compound	symmetry	theory	calculated onset above band gap [eV]	onset of direct absorption at 10 per μm [eV]	direct absorption at 589 nm [per μm]	efficiency of an ideal solar cell 0.5 μm thick by direct absorption [%]
CsRb₃Cd₂Pb₂	Pm	r2SCAN shifted to the HSE06 gap	0.35	1.43	71	8.2
SrCuInSe₃	P2₁/m	r2SCAN+rVV10 shifted to the HSE06 gap	0.21	2.53	2.9	23.2
Cs₂MnCl₄F₂	I4/mmm	r2SCAN+U+rVV10 shifted to the HSE06 gap	0.17	2.73	0.00	14.9
TlScS2	P63/mmc	r2SCAN shifted to the HSE06 gap	1.79	3.49	0.00	1.4
Li₃LaCe₂S₆	C2/m	r2SCAN shifted to the HSE06 gap	0.07	5.11	0.00	7.2
Ag2Cr2SbS6	C2/m	r2SCAN shifted to the HSE06 gap	0.28	2.13	6.1	13.5
TlAcI	R-3m	r2SCAN+rVV10 shifted to the HSE06 gap	0.52	1.57	61	14.0
Sr6Bi2AsN	P21/c	r2SCAN+rVV10 shifted to the HSE06 gap	0.10	2.07	11	28.6